First-principles data

According to r2SCAN+U, BaNdCuO2(BO3) (P4bm) (remark: Some of its fitted couplings may be false, so none of these values can be relied on) has a Neel point ignoring 4f magnetism of 178 K, a TMF (4f moments excluded) of 584 K, a Weiss constant θ without 4f-electron moments of -755 K, a bandwidth of spin-wave excitations of 458 meV and a speed of the fastest magnons of 130 km/s.